Computed values

r2SCAN predicts that Sc2RuPt in P4/mmm, No. 123 has a bulk elastic modulus of 157 GPa. r2SCAN+rVV10 predicts that AgUCl6 in C2/m, No. 12 has a hole DOS effective mass of 3.3 m0, an effective density of states in the valence band at 300 K of 1.5e+20 cm⁻³ and an energy separation to the next valence band of the same spin of 0.16 eV. r2SCAN with HSE06 band edges gives the V_Be defect in chalcopyrite BeSnP2 (in the growth environment that most promotes this defect) (remark: further charges may be stable) a formation energy in the +3 charge state with the Fermi level at the valence band maximum of 2.07 eV, a formation energy in the +2 charge state with the Fermi level at the valence band maximum of 1.25 eV, a formation energy in the +1 charge state with the Fermi level at the valence band maximum of 1.57 eV, a formation energy in the 0 charge state with the Fermi level at the valence band maximum of 2.24 eV, a formation energy in the -1 charge state with the Fermi level at the valence band maximum of 3.15 eV and a formation energy in the -2 charge state with the Fermi level at the valence band maximum of 4.02 eV. r2SCAN with HSE06 band edges predicts that Cl on O's site in Ba2HfO4 in I4/mmm (site 4e at 0 0 0.16, in the growth that favours it most) (remark: further charges may be stable) has a formation energy in the +1 charge state with the Fermi level at the valence band maximum of -2.24 eV and a formation energy in the 0 charge state with the Fermi level at the valence band maximum of 2.61 eV. PBEsol with the coupling to phonons gives Ti4SiN2 in Cmcm, No. 63 a γ of 11.29 mJ/(mol K²). r2SCAN+rVV10 gives CsK2GaBr4 in Cmcm, No. 63 a conduction-band density-of-states effective mass of 3.6 m0, an effective density of states for electrons at T = 300 K of 1.7e+20 cm⁻³, an energy distance from the lowest conduction band to the next of 0.00 eV, a hole effective mass mh* of 2.8 m0, a hole DOS effective mass of 8.2 m0 and an effective density of states in the valence band at 300 K of 5.9e+20 cm⁻³. SevenNet-0 (machine-learned potential) predicts that the C_i (q = 0) defect in Ni4Ag3In3 in P-3m1, No. 164 (relative to the pure elements, supercell of 30 atoms) has a ΔEf of 0.02 eV. r2SCAN gives HfTi2N3 in Pnma, No. 62 a ΔHf of -1.90 eV atom⁻¹. HSE06 predicts that SrHCl in P4/nmm, No. 129 has a theoretical E_gap of 5.05 eV. r2SCAN+D3(BJ)-ATM gives NaLuSb2O6 in R3 (on the lattice of NaLuBi2O6) a lowest ω_opt(Γ) (< 0 if imaginary) of 98.29 cm⁻¹, a mean high-frequency relative permittivity of 4.508, a zero-frequency electronic refractive index (directional average) of 2.123 and a double refraction (ne − no) of 0.009. PBEsol predicts that Cs2LiAlCl6 in Fm-3m (at 0.5 GPa) has a low-frequency dielectric constant of 13.0. AM05 predicts that ZrMnZn3Cu in R3m, No. 160 has a theoretical E_gap of 0.00 eV. r2SCAN+rVV10 gives bismuth lead zirconium oxide glass (Pb/(Bi+Pb+Zr) = 0.36, Zr/(Bi+Pb+Zr) = 0.14) (remark: a learned potential made the glass; the cells have voids) a harmonic vibrational heat capacity per unit mass at 100 K of 0.133 kJ/(kg K), a harmonic vibrational heat capacity per unit mass at 150 K of 0.174 kJ/(kg K), a harmonic vibrational heat capacity per unit mass at 200 K of 0.203 kJ/(kg K), a harmonic vibrational heat capacity per unit mass at 250 K of 0.222 kJ/(kg K), a harmonic vibrational heat capacity per unit mass at 300 K of 0.236 kJ/(kg K) and a harmonic vibrational heat capacity per unit mass at 400 K of 0.252 kJ/(kg K). r2SCAN gives NaTm(SO4)2 in P2_1/m, No. 11 (300 K) a frequency at which the normalised accumulated lattice thermal conductivity reaches 50% of 49 cm⁻¹ and a frequency at which the normalised accumulated lattice thermal conductivity reaches 90% of 225 cm⁻¹. r2SCAN predicts that ScRu4B4 in I4_1/acd, No. 142 has a modulus of rigidity (G) of 101 GPa and a Young's modulus of 268 GPa. r2SCAN predicts that V6Mn5Ir in Immm, No. 71 has a shortest V–Mn distance of 2.59 Å and a shortest V–Ir distance of 2.61 Å. r2SCAN predicts that NaGdCr2O8 in I-4m2, No. 119 has a convex hull distance ΔE_hull of 0.0 meV/atom, an atomisation energy per atom of 5.28 eV atom⁻¹ and a volumetric mass density of 4.23 g/cm3. r2SCANh predicts that ZnAl2O4 spinel in Fd-3m, No. 227 has a highest zone-center phonon frequency with LO-TO splitting of 844 cm⁻¹. r2SCAN+rVV10 predicts that R-3m NiBr2(0001) on F-43m BeSe(111)A has a work of interfacial separation of 0.30 J m-2, a minimum interfacial distance of 3.20 Å and a potential step due to the interface dipole of -0.28 eV. WC gives the (11-20) surface of LiMgH3 in R-3 (5.0 Å film) (remark: doubtful: it includes the strain energy of another functional's geometry) a surface formation energy of 0.61 J m-2. r2SCAN predicts that La2Zn4Al3Ge in P-4m2, No. 115 has an aluminum 3p occupation number per atom of 2.7, a DOS-weighted average of E − EF over occupied Al 3p states of -2.64 eV, a germanium 4s occupation number per atom of 1.5, a DOS-weighted average of E − EF over occupied Ge 4s states of -8.65 eV, a germanium 4p occupation number per atom of 3.2 and a DOS-weighted average of E − EF over occupied Ge 4p states of -3.35 eV. r2SCAN predicts that La3Pt7Ag2 in R-3m, No. 166 has a density of states at the Fermi level of 0.56 per eV per atom. r2SCAN gives Sr4PtAu3 in Pmm2 a reflectance trough wavelength of 440 nm and a dip reflectivity R_dip of 37 %. r2SCAN+rVV10 predicts that RbPt2Se3 in R-3m, No. 166 has a conduction-band density-of-states effective mass of 0.88 m0, an effective density of states for electrons at T = 300 K of 2.1e+19 cm⁻³, an energy distance from the lowest conduction band to the next of 0.43 eV, a hole effective mass mh* of 1.5 m0, a hole DOS effective mass of 5.3 m0 and an effective density of states in the valence band at 300 K of 3.1e+20 cm⁻³.